Simulation summary

[hybrid DFT (HSE06)] Mo5Zr [Cmmm]: unit cell volume = 194.5 Å³, number of atoms in the cell = 12
[DFT (r2SCAN)] GaCo2Sc [P4/mmm]: cell volume V (4 atoms) = 53.80 Å³
[DFT-LDA] PbZnSSe [P3m1]: volume of the conventional unit cell = 91.91 Å³, number of atoms in the cell = 4
[PET-OMAD-S+D3(BJ) (machine-learned potential)] BaSrPCl [P3m1]: volume of the unit cell (4 atoms) = 134.5 Å³
[DFT (r2SCAN)] ThCo [Cmcm]: unit cell volume (8 atoms) = 163.3 Å³, volume per atom = 20.41 Å³
[MACE-MPA-0 (machine-learned potential)] SnPd5 [R32]: volume of the unit cell (hexagonal axes, 18 atoms) = 291.7 Å³
[DFT (PBEsol)] Pb4Bi2O [I4/mmm]: cell volume = 399.6 Å³, number of formula units Z = 2
[r2SCAN+rVV10] ScAs3Se6 [C2/m]: volume of the conventional unit cell = 951.2 Å³, number of formula units Z = 4